With r2SCAN+rVV10, we obtain for the Li(110)/CaF2(111) interface a spacing of 2.19 Å.
Calculations on the Ga(010)/Li2SiO3(100) interface with r2SCAN+rVV10 yield a spacing of 2.78 Å.